Task: estimate the r2SCAN result for Hf2FeCo3 in No. 166.
Answer: volume scaling exponent of the magnetic moment 1.37 and bulk modulus (K) 173 GPa